* BaPbSr₂Sn₄O₁₂ in P4/mmm: DFT-PBEsol volume of the unit cell 272.5 Å³, number of formula units Z 1
* KBaP in F4̄3m: DFT-r2SCAN conventional cell volume (Z = 4) 445.8 Å³, volume per atom 37.15 Å³